Simulation summary

## ZrPbP2O8 (No. 164)
LDA results
unit cell volume: 164.0 Å³
number of formula units Z: 1